According to PBEsol+DMFT, Co4Ni (No. 71) has a largest lasting moment of a d shell in the paramagnet of 0.907 μB, a largest instantaneous moment of a d shell of 1.651 μB and a mass enhancement of the quasiparticles of 2.378.
At the PBEsol+DMFT level, a substitutional Sb impurity at the vanadium site (Sb_{V}) (12-fold site) in V5S4 (No. 87) (1 out of 15) shows a largest lasting moment of a d shell in the paramagnet of 0.317 μB and a largest instantaneous moment of a d shell of 1.892 μB.
At the PBEsol+DMFT level, Hf2Ir2Co2InGa (No. 115) (P-4m2 chemical order, 100% hetero-pairs) shows a largest lasting moment of a d shell in the paramagnet of 0.744 μB, a largest instantaneous moment of a d shell of 1.528 μB and a mass enhancement of the quasiparticles of 2.313.
At the PBEsol+DMFT level, Mn2CoSn (No. 216) shows a largest lasting moment of a d shell in the paramagnet of 3.561 μB and a largest instantaneous moment of a d shell of 3.710 μB.
At the PBEsol+DMFT level, CuCo2Ni2 (C2/m) shows a largest lasting moment of a d shell in the paramagnet of 0.861 μB, a largest instantaneous moment of a d shell of 1.639 μB and a mass enhancement of the quasiparticles of 2.245.
According to PBEsol+DMFT, a Zr3FeN(110) slab (No. 63) (6.2-Å-thick slab) has a largest lasting moment of a d shell in the paramagnet of 0.381 μB, a largest instantaneous moment of a d shell of 1.818 μB and a mass enhancement of the quasiparticles of 1.179.
At the PBEsol+DMFT level, Y2Pt3PdAl2 (P3m1) shows a largest lasting moment of a d shell in the paramagnet of 0.000 μB, a largest instantaneous moment of a d shell of 0.716 μB and a mass enhancement of the quasiparticles of 1.001.
According to PBEsol+DMFT, CoPt (No. 129) has a largest lasting moment of a d shell in the paramagnet of 1.172 μB, a largest instantaneous moment of a d shell of 1.749 μB and a mass enhancement of the quasiparticles of 2.722.
At the PBEsol+DMFT level, RuIr4Si5 (No. 65) shows a largest lasting moment of a d shell in the paramagnet of 0.010 μB, a largest instantaneous moment of a d shell of 1.405 μB and a mass enhancement of the quasiparticles of 1.022.
According to PBEsol+DMFT, Mn3Pt (Pm-3m) has a largest lasting moment of a d shell in the paramagnet of 1.368 μB and a largest instantaneous moment of a d shell of 2.457 μB.
According to PBEsol+DMFT, Mn3AlB4 (No. 47) has a largest lasting moment of a d shell in the paramagnet of 1.365 μB and a largest instantaneous moment of a d shell of 2.208 μB.
At the PBEsol+DMFT level, CoAl (cobalt aluminide) (No. 198) shows a largest lasting moment of a d shell in the paramagnet of 0.225 μB and a largest instantaneous moment of a d shell of 1.351 μB.
At the PBEsol+DMFT level, FeRh2Pt3 (No. 156) shows a largest lasting moment of a d shell in the paramagnet of 2.456 μB and a largest instantaneous moment of a d shell of 2.751 μB.
At the PBEsol+DMFT level, CV2 (No. 164) (uniaxially strained by -1.2% along [11-20]) shows a largest lasting moment of a d shell in the paramagnet of 0.100 μB, a largest instantaneous moment of a d shell of 1.768 μB and a mass enhancement of the quasiparticles of 1.206.
At the PBEsol+DMFT level, ScTiSnN (No. 187) shows a largest lasting moment of a d shell in the paramagnet of 0.141 μB, a largest instantaneous moment of a d shell of 1.573 μB and a mass enhancement of the quasiparticles of 1.142.
At the PBEsol+DMFT level, 2H-niobium disulfide shows a largest lasting moment of a d shell in the paramagnet of 0.243 μB, a largest instantaneous moment of a d shell of 1.690 μB and a mass enhancement of the quasiparticles of 1.171.
According to PBEsol+DMFT, Mn3ReAl2 (Amm2) has a largest lasting moment of a d shell in the paramagnet of 0.578 μB, a largest instantaneous moment of a d shell of 2.123 μB and a mass enhancement of the quasiparticles of 1.470.
According to PBEsol+DMFT, ScTi2Cr3 (P4/mmm) (+3.6% biaxial strain in the (001) plane) has a largest lasting moment of a d shell in the paramagnet of 2.904 μB and a largest instantaneous moment of a d shell of 3.291 μB.
At the PBEsol+DMFT level, Mg2MnPd3 (No. 164) (remark: not the ground state) shows a largest lasting moment of a d shell in the paramagnet of 3.830 μB and a largest instantaneous moment of a d shell of 3.905 μB.
At the PBEsol+DMFT level, V5RhIn2 (No. 115) (under +4.5% shear between [100] and [001]) shows a largest lasting moment of a d shell in the paramagnet of 0.370 μB, a largest instantaneous moment of a d shell of 2.001 μB and a mass enhancement of the quasiparticles of 1.391.
According to PBEsol+DMFT, TiCoCu (I4mm) has a largest lasting moment of a d shell in the paramagnet of 0.444 μB, a largest instantaneous moment of a d shell of 1.623 μB and a mass enhancement of the quasiparticles of 1.573.
At the PBEsol+DMFT level, Ti2RhC (R-3m) shows a largest lasting moment of a d shell in the paramagnet of 0.097 μB, a largest instantaneous moment of a d shell of 1.538 μB and a mass enhancement of the quasiparticles of 1.140.
According to PBEsol+DMFT, Ta3MoSi2C2 (No. 156) has a largest lasting moment of a d shell in the paramagnet of 0.099 μB, a largest instantaneous moment of a d shell of 1.728 μB and a mass enhancement of the quasiparticles of 1.029.
According to PBEsol+DMFT, Sn2WMoSe8 (No. 156) (at the lattice parameters of Sn2WMoS8) has a largest lasting moment of a d shell in the paramagnet of 0.000 μB, a largest instantaneous moment of a d shell of 1.763 μB and a mass enhancement of the quasiparticles of 1.003.
At the PBEsol+DMFT level, FePt3 (No. 123) shows a largest lasting moment of a d shell in the paramagnet of 2.915 μB and a largest instantaneous moment of a d shell of 3.053 μB.
According to PBEsol+DMFT, Ti2CrIr2NiAl2 (P-4m2) (on the lattice of Ti2CrIr2NiGa2) has a largest lasting moment of a d shell in the paramagnet of 1.522 μB, a largest instantaneous moment of a d shell of 2.413 μB and a mass enhancement of the quasiparticles of 2.215.
At the PBEsol+DMFT level, a substitutional Ga impurity at the Ge site (GaGe) in tetragonal spinel GeCu2O4 (1 out of 4) shows a largest lasting moment of a d shell in the paramagnet of 0.738 μB and a largest instantaneous moment of a d shell of 0.925 μB.
According to PBEsol+DMFT, Ti2Ni (No. 139) has a largest lasting moment of a d shell in the paramagnet of 0.110 μB, a largest instantaneous moment of a d shell of 1.658 μB and a mass enhancement of the quasiparticles of 1.247.
According to PBEsol+DMFT, Ir3Co4Ni (No. 99) has a largest lasting moment of a d shell in the paramagnet of 0.973 μB, a largest instantaneous moment of a d shell of 1.671 μB and a mass enhancement of the quasiparticles of 1.944.
At the PBEsol+DMFT level, a neutral Cr-on-Al antisite in CrAl (Fd-3m) (32-atom cell) shows a largest lasting moment of a d shell in the paramagnet of 1.102 μB and a largest instantaneous moment of a d shell of 2.389 μB.
At the PBEsol+DMFT level, Fe3Mn2Ni (No. 12) (at 9 GPa) shows a largest lasting moment of a d shell in the paramagnet of 0.595 μB, a largest instantaneous moment of a d shell of 2.027 μB and a mass enhancement of the quasiparticles of 1.586.
According to PBEsol+DMFT, YRh2As2 (No. 129) has a largest lasting moment of a d shell in the paramagnet of 0.112 μB, a largest instantaneous moment of a d shell of 1.205 μB and a mass enhancement of the quasiparticles of 1.081.